Compound & Space group & Case & Method & Remark & Result \\
\hline
In2SnTeO8 & Cmmm & (010) surface, 10.5 Å film & mTASK & - & surface EA 5.0 eV \\
CoPd & Pmma, #51 & -1.5% biaxial strain in the (001) plane & PBEsol+DMFT & - & maximum PM-phase persistent d-shell moment 1.598 μB; largest unscreened (instantaneous) d-shell local moment 1.881 μB; quasiparticle mass enhancement factor m*/m$_{b}$ 4.398 \\
Ag2HgGeS4 & Pc & holes & HSE06+SOC & - & thermoelectric power at 300 K and a carrier density of 1e+18 cm⁻³ 527 μV K⁻¹; thermoelectric power at 300 K and a carrier density of 1e+19 cm⁻³ 335 μV K⁻¹; thermoelectric power at 300 K and a carrier density of 1e+20 cm⁻³ 176 μV K⁻¹; thermoelectric power at 300 K and a carrier density of 1e+21 cm⁻³ 66 μV K⁻¹ \\
NpZn$_{3}$P$_{3}$ & P6$_{3}$/mmc, #194 & - & r2SCAN & - & plasma energy ħω_p 1.44 eV; RMS Fermi velocity 4.79 ×10⁵ m/s; ρλ 118 ×10⁻¹⁶ Ω m²; lowest plasma frequency ω$_{p}$ 0.48 eV; plasma frequency along the direction where it is highest 1.73 eV; ρλ along the most favorable axis 82.3 ×10⁻¹⁶ Ω m² \\
PtBi2Te & Pnma & - & r²SCAN+rVV10 & - & plasma energy ħω_p 3.02 eV; RMS Fermi velocity 5.98 ×10⁵ m/s; ρλ 34.8 ×10⁻¹⁶ Ω m²; lowest plasma frequency ω$_{p}$ 2.72 eV; plasma frequency along the direction where it is highest 3.41 eV; ρλ along the most favorable axis 28.3 ×10⁻¹⁶ Ω m² \\
Tl$_{2}$HfBr$_{4}$F$_{2}$ & C2/m, #12 & - & r²SCAN+rVV10 & - & thallium electric field gradient (V$_{zz}$) -3.63 ×10²¹ V/m²; EFG asymmetry (Tl) 0.51; hafnium electric field gradient (V$_{zz}$) -49.5 ×10²¹ V/m²; EFG asymmetry (Hf) 0.03; absolute value of eQV_zz/h at the hafnium nucleus 4036 MHz; Hf NQR frequency ν$_{NQR}$ (highest line) 865 MHz \\
KLiZrS$_{3}$ & P2$_{1}$/m, #11 & - & r²SCAN shifted to the HSE06 gap & - & calculated absorption onset relative to the band gap 0.19 eV; direct optical absorption onset E$_{onset}$ at 10 μm⁻¹ 2.85 eV; direct-transition absorption coefficient α(589 nm) 0.00 per μm; ideal solar cell efficiency for a 0.5 μm thick absorber with direct absorption only 10.5 % \\
Ag2Cr2SnS6 & C2/m & at 300 K & r2SCAN & - & κ$_{lat}$ (a axis) 5.8 W/(m K); κ$_{L}$,b 5.0 W/(m K); lattice part of the thermal conductivity along c 6.5 W/(m K) \\
SiSn (Sn content 9.375%)–SiGe (Ge content 25%) heterointerface, (110) orientation, at the in-plane lattice constant of Si$_{0.21875}$Ge$_{0.78125}$ & - & - & HSE06+SOC & - & barrier height for electrons going from Si$_{0.90625}$Sn$_{0.09375}$ to Si$_{0.75}$Ge$_{0.25}$ 0.0505 eV; barrier height for holes going from Si$_{0.90625}$Sn$_{0.09375}$ to Si$_{0.75}$Ge$_{0.25}$ 0.00735 eV; calculated bandgap of Si$_{0.90625}$Sn$_{0.09375}$ 0.851 eV; calculated bandgap of Si$_{0.75}$Ge$_{0.25}$ 0.909 eV \\
orthorhombic Mn2ZnB2 & Cmmm & - & r2SCAN & - & formation energy per atom -0.3 eV per atom \\
CdI2-type hafnium(IV) selenide & - & +3% uniaxial strain along [1-100] & r²SCAN+rVV10 & - & CBM effective mass 0.48 m_0 \\
Co2Ni & I41/amd & - & r2SCAN & - & formation energy per atom 0.0 eV per atom \\
TiNbFe$_{4}$ & F$\bar{4}$3m, #216 & - & r2SCAN & - & volume magnetization μ$_{0M}$ 1.05 T; electron spin polarisation at ε$_{F}$ 3 % \\
pyrochlore Y2Ge2O7 & Fd-3m & Mg on Y's site, in the growth that favours it most & r²SCAN with HSE06 band edges & further charges may be stable & formation energy in the +1 charge state with the Fermi level at the valence band maximum 2.03 eV; formation energy in the 0 charge state with the Fermi level at the valence band maximum 1.53 eV; formation energy in the -1 charge state with the Fermi level at the valence band maximum 2.72 eV \\
ordered Ba$_{2.5}$Sr$_{0.5}$Mg$_{2}$ & P4/mmm, #123 & (100) facet, 4 Mg (out of SrMg$_{4}$) termination above 5 Ba & r2SCAN & - & work function Φ 3.2 eV \\
V$_{4}$ZnC$_{2}$As & P$\bar{6}$m2, #187 & - & r2SCAN & - & ρλ figure of merit along the worst transport axis 21.7 ×10⁻¹⁶ Ω m² \\